Calculations on Sc6Ru3Pd2 (Immm) with SevenNet-l3i5 (machine-learned potential) yield a bulk modulus K of 105 GPa.

With r²SCAN, we obtain for copper divanadate (C2/c, monoclinic) an avg. spin mag. moment per Cu (own + induced) of 0.80 μB.

With r²SCAN, we obtain for a-Al2O3-SiO2-Ta2O5 (38.7 mol% SiO2 and 8.1 mol% Ta2O5, balance Al2O3) (remark: a learned potential made the glass) a ΔE_f of -3.029 eV per atom.

Calculations on Pt4AgTiCu4 (Pmmm, orthorhombic) (-1.5% biaxial strain in the (100) plane) with HSE yield a mean atomic volume of 14.0 Å³/atom.

Calculations on ScHf3Sn2C2 (P3m1, trigonal) with r²SCAN yield a mean atomic volume of 17.5 Å³/atom.

Calculations on YCu3Al2 (Cmmm, orthorhombic) with r²SCAN yield a mean formation energy of a set of vacancies of 1.65 eV.

With r²SCAN, we obtain for WNi4Ir (F-43m) a free-carrier plasma energy without interband screening of 3.45 eV, a lowest plasmon energy ħω_pl of 17.87 eV, a plasmonic FOM (−Re ε/Im ε) at 633 nm of 0.20, a solar energy absorption of an opaque layer of 32 %, a light transmittance τ_v of a 10 nm layer of 11 % and a mean imaginary part of the interband dielectric function from 800 to 2500 nm of 69.

With PET-OMat-S (machine-learned potential), we obtain for CaMgSb (I4/mmm) (remark: without LO-TO splitting) a maximum zone-center phonon frequency (no LO-TO splitting) of 233 cm⁻¹.